DFT results

| crystal | space group | method | result |
|---|---|---|---|
| RbBaUS4 | I4mm, no. 107 | r2SCAN+rVV10 | maximum spin moment within an atomic sphere 1.16 μB |
| Cr2NiRu | I4/mmm, no. 139 | r²SCAN | maximum spin moment within an atomic sphere 2.52 μB |
| ytterbium aluminium garnet (Yb3Al5O12) | - | r²SCAN | maximum spin moment within an atomic sphere 0.92 μB; altermagnetic stabilisation energy, min E_other − min E_AM -0.3 meV per magnetic atom |
| Fe3TiSn2(PO4)6 | R3, no. 146 | r2SCAN+U | maximum spin moment within an atomic sphere 4.03 μB |
| Eu3Ga2 | C2/c, no. 15 | r²SCAN | maximum spin moment within an atomic sphere 6.94 μB; altermagnetic stabilisation energy, min E_other − min E_AM -26 meV per magnetic atom |
| Mn3Fe | P21/m, no. 11 | r²SCAN | maximum spin moment within an atomic sphere 3.48 μB |
| K2Cu2US4 | C2/m, no. 12 | r²SCAN | maximum spin moment within an atomic sphere 1.94 μB |
| CrFe2B4 | Immm, no. 71 | r²SCAN | maximum spin moment within an atomic sphere 1.65 μB |